Calculations on NaGaSi2O6 (C2/c) with r2SCAN meta-GGA yield a magnetic moment per formula unit of 0.00 μB.
With r2SCAN+rVV10, we obtain for Ag2GaAl2 (I4/mmm) a magnetic moment per formula unit of 0.00 μB.
Calculations on Hf44AgB90 (Cmmm) with r2SCAN meta-GGA yield a total spin moment of 0.00 μB/formula unit.
Calculations on Bi3GaTe6 (P3m1) with r2SCAN+rVV10 yield a magnetic moment of 0.00 μB/formula unit.
With r2SCAN meta-GGA, we obtain for HfWC (P3m1) a magnetic moment of 0.00 μB per formula unit.
With r2SCAN+rVV10, we obtain for Cs2Mg2CdS4 (Ibam) a total magnetic moment per formula unit of 0.00 μB.
With DFT-LDA, we obtain for LiIr2Pt2 (P-3m1) a net magnetic moment of 0.00 μB per formula unit.
Calculations on Fe7Co (Im-3m) with DFT (PBE) yield a net magnetic moment per formula unit of 18.34 μB.
With r2SCAN meta-GGA, we obtain for GaAl2P3 (Imm2) a magnetic moment per formula unit of 0.00 μB.
With DFT-LDA, we obtain for Y2CoNi (P4/mmm) a net moment per formula unit of 0.00 μB.
Calculations on Ba3ZnNb2O9 (P-3m1) with r2SCAN meta-GGA yield a magnetic moment per formula unit of 0.00 μB.
Calculations on Cu2CoAl (P3m1) with revTPSS (remark: doubtful) yield a total magnetic moment per formula unit of 0.05 μB.